Task: estimate the r²SCAN+U result for NpNiAgO6 (P-31c, trigonal).
Answer: magnetic moment 0.08 μB/formula unit